NiTa4P [P4/nbm, no. 125]; r2SCAN; volume of the unit cell: 185.0 Å³; number of formula units Z: 2; volume per atom: 15.42 Å³
Na2PdC4N4 [I41/a, no. 88]; HSE06; volume of the unit cell: 771.3 Å³; number of formula units Z: 4; volume per atom: 17.53 Å³